[r2SCAN] Fe4Al13 (C2/m, #12): C11 = 233 GPa, C12 = 76.1 GPa, C13 = 34.0 GPa, C22 = 251 GPa, C23 = 64.8 GPa, C33 = 243 GPa
[r2SCAN] MgPt2Zn2Ga2 (R-3m, #166): interband part of Im ε(ω) at a photon energy of 3 eV = 11, interband part of Im ε(ω) at a photon energy of 5 eV = 5.9
[r2SCAN] MgZn4O5 (P3m1): average on-site force constant of Mg = 221 N/m, average on-site force constant of Zn = 176 N/m, average on-site force constant of O = 206 N/m
[r2SCAN] FePd2 (I4/mmm), (001) surface, ending in Pd over Fe: outward relaxation of surface Pd atoms relative to the slab center = -0.04 Å
[r²SCAN+U] CdCo(AsO4)(OH) (Pnma, #62): phonon cut-off frequency ν_max = 3453 cm-1, highest longitudinal-optic mode frequency at the Brillouin zone centre = 3453 cm-1, mean vibrational frequency = 508 cm-1, Debye temperature from the mean phonon frequency = 975 K, largest phonon band gap = 2402 cm-1, zero-point vibrational energy = 94.6 meV atom⁻¹
[r2SCAN] Rb3AsF6 (R3): n(F 2p) per atom summed over filled states = 5.7, occupied F 2p band center relative to the valence band maximum = -3.06 eV
[r2SCAN] Ba2AlNbO6 (Fm-3m, #225): frequency of the strongest IR mode = 269 cm-1, IIR of the strongest band = 10432 km/mol, total infrared absorption intensity = 12100 km/mol, highest longitudinal-optic (LO) polar mode frequency = 675 cm-1
[r2SCAN] Ba5Pt2O9 (P321, #150), neutral O vacancy defect, Wyckoff site 6g, x = 0.18, y = 0.49, z = 0.47, oxygen-rich environment: ΔEf = 2.6 eV
[r²SCAN+rVV10] amorphous C0.58H0.28Si0.14 (ρ = 1.901 g/cm³) (remark: a learned potential made the glass): pressure P = -0.4 GPa
[r²SCAN and r²SCAN+rVV10] ordered Bi2Te2.5S0.5 (Cm, #8): highest longitudinal-optic (LO) polar mode frequency = 218 cm-1
[r²SCAN + spin-orbit coupling] Tm2Si2O7 (C2/m, #12), negative charge carriers (e⁻): maximum PF/τ at room temperature = 2.9 ×10¹⁰ W/(m K² s), maximum PF/τ at 600 K = 8.0 ×10¹⁰ W/(m K² s), maximum PF/τ at 900 K = 14 ×10¹⁰ W/(m K² s)
[r²SCAN+U] FeV(PO4)2F2 (P-1, #2), evaluated at temperature T = 300 K: median mean free path of heat-carrying phonons = 21 nm, median phonon group velocity (heat-carrying modes) = 3.4 km s⁻¹, median heat-carrier lifetime = 5.5 ps
[HISS] Sr4As2BrI (R-3m, #166): theoretical direct band gap = 2.477 eV, harmonic mean of the directional hole effective masses = 0.686 m0, Voigt–Reuss–Hill shear modulus = 18.32 GPa, Young's modulus (Voigt–Reuss–Hill average) = 45.48 GPa, C11 = 61.92 GPa, C12 = 17.77 GPa
[r²SCAN+rVV10] RbAgPu2Se4 (Cmcm, #63): E_hull = 4 meV atom⁻¹, atomization energy per atom = 4.32 eV atom⁻¹, calculated density = 7.30 g/cm³, E_form (SOC) = -1.519 eV atom⁻¹
[r2SCAN] RhIr5Al6 (Cmmm, #65): compression modulus = 245 GPa
[r²SCAN+rVV10 with HSE06 band edges] GeS2 (P42/nmc), interstitial H, in the growth that favours it most: defect formation energy of the +1 charge state for EF at the valence band edge = -0.03 eV, defect formation energy of the -1 charge state for EF at the valence band edge = 3.48 eV
[r2SCAN] CaRhIrSn2 (P4/nmm, #129), 119Sn Mössbauer effect: mean IS (vs. CaSnO3 or SnO2) = 1.60 mm/s
[r2SCAN] Ni3Cu2Ga8 (Cmmm, #65): density of states at the Fermi energy = 0.35 per eV per atom
[r²SCAN+rVV10] Sn2SeS (R-3m): Vzz(Se) = 2.42 ×10²¹ V/m², EFG asymmetry (Se) = 0.00, Vzz(S) = -1.04 ×10²¹ V/m², EFG asymmetry (S) = 0.00, magnitude of the S quadrupole coupling constant = 1.75 MHz, S NQR frequency ν_NQR (highest line) = 0.873 MHz
[r²SCAN+U] NaTlPuF6 (P-31c, #163): net magnetic moment μ = 0.4 Bohr magnetons per atom
[PBEsol0] Nb2Ru3Sn2 (R3m, #160): theoretical electronic band gap = 1.5 eV
[r²SCAN+U] Sr3FeNb2O9 (P-1): energy separation to the next valence band of the same spin = 1.08 eV
[PBEsol] Ni5AuCu2In4 (P3m1), Co substituting for Cu (next to 3 Au, 5 In and 6 Ni), 1 in 6: electronic DOS in a window of about ±0.4 eV centered on the Fermi energy = 0.598 states/eV per atom, spin polarization P close to the Fermi level = -13.51 %, largest single-site spin moment (m_max) = 1.344 Bohr magnetons
[r²SCAN+rVV10] Ca3LaTe4 (I4/mmm, #139): V/N = 32 Å3/atom